Within PET-OMAD-S (machine-learned potential), Ga$_{2}$AlSb$_{3}$ in I$\bar{4}$m2 is found to have a mean lattice thermal conductivity at 300 K of 27.94 W/(m K), a lattice thermal conductivity across the c axis at 300 K of 29.85 W/(m K) and a mean lattice thermal conductivity at 300 K with a single isotope of each element of 28.47 W/(m K).
rock-salt ZnO in Fm$\bar{3}$m was studied in PET-MAD-S 1.6+D3(BJ) (machine-learned potential), where its mean lattice thermal conductivity at 300 K equals 13.41 W/(m K) and its mean lattice thermal conductivity at 300 K with a single isotope of each element equals 13.64 W/(m K). Measurements on ZnO (P63mc) find a thermal conductivity of 0.6 W/(cm K).
Within PET-MAD-S 1.6 (machine-learned potential), zinc-blende InP in F-43m (+0.75% uniaxial strain along [001]) is found to have a mean lattice thermal conductivity at 300 K of 72.80 W/(m K), a lattice thermal conductivity across the c axis at 300 K of 71.69 W/(m K), a lattice thermal conductivity along the c axis at 300 K of 75.00 W/(m K) and a mean lattice thermal conductivity at 300 K with a single isotope of each element of 73.50 W/(m K). When InP (F-43m) is measured, the thermal conductivity is 0.68 W/(cm K) (300 K, n-type). When unstrained InP (zincblende, F-43m) is measured, the thermal conductivity is 70 W/(m K) (298 K) and the thermal conductivity is 0.7 W/(cm K) (300 K).
Within PET-OMAD-S (machine-learned potential), AlB$_{2}$P$_{2}$As in I$\bar{4}$m2 ([001] axis strained uniaxially by +1%) is found to have a mean lattice thermal conductivity at 300 K of 105.4 W/(m K), a lattice thermal conductivity across the c axis at 300 K of 125.6 W/(m K) and a mean lattice thermal conductivity at 300 K with a single isotope of each element of 107.5 W/(m K).